Calculated properties

Formula & Space group & Theory & Electron density of states mass [m_e] & Effective density of conduction states at 300 K [per cm³] & Distance to the next conduction band [eV] & Hole mass [m_e] & Hole density of states mass [m_e] & Effective density of valence states at 300 K [per cm³] \\
\hline
C38H32Cl4Si2 & P-1 & r²SCAN+rVV10 & 2.1 & 7.8e+19 & 0.56 & 2.1 & 4.9 & 2.7e+20 \\